Compound  Theory  Volume of the unit cell [Å³]  Number of formula units Z
hübnerite (manganese tungstate)  PBEsol, at 300 K with vibrations, on the crystal relaxed again in that  134.4  2